Q: What does LDA give for VO2 in P21/c?
A: The unit-cell volume (12 atoms) is 105.2 Å³.

Q: What does r2SCAN give for InTaF₃ in P2₁/c, no. 14?
A: The conventional cell volume is 1452 Å³ and the number of formula units Z is 16.

Task: estimate the r2SCAN result for GdO(OH) in P2₁/m, no. 11.
Answer: conventional cell volume 92.80 Å³ and number of formula units Z 2

Q: What does PBE give for Lu₃Sm₂Fe₁₉B₆ in P6/mmm, no. 191?
A: The unit cell volume (Z = 1) is 376.2 Å³.